Simulation summary

Q: What does r2SCAN give for Pt₂Pd₂Ni₅ [C2/m, no. 12]?
A: The cell volume V (Z = 2) is 229.4 Å³.

Q: What does PBEsol give for ordered Mg₀.₅Zn₀.₅O [Cm, no. 8]?
A: The cell volume V is 189.6 Å³, the number of atoms in the cell is 16 and the volume per atom is 11.85 Å³.

Task: estimate the r2SCAN result for chromium disilicide (CrSi₂) [I4/mmm, no. 139].
Answer: cell volume V 69.66 Å³, number of atoms in the cell 6 and volume per atom 11.61 Å³

Task: estimate the r2SCAN result for strontium metaniobate (SrNb₂O₆) [Pbcn, no. 60].
Answer: cell volume V (36 atoms) 484.2 Å³

Task: estimate the HSE06 result for WTaNbAl9 [Fmm2].
Answer: cell volume V (Z = 4) 739.0 Å³

Task: estimate the PET-MAD-S 1.6 (machine-learned potential) result for AlB3N2As2 [Cm].
Answer: cell volume V 175.2 Å³ and number of formula units Z 2

Task: estimate the BEEF-vdW result for YLuNi₈Cd₂ [P4̄m2, no. 115].
Answer: cell volume V 175.5 Å³, number of atoms in the cell 12 and volume per atom 14.63 Å³

Task: estimate the r2SCAN result for Ca₂NbN₃ [P1̄, no. 2].
Answer: cell volume V 158.8 Å³ and number of formula units Z 2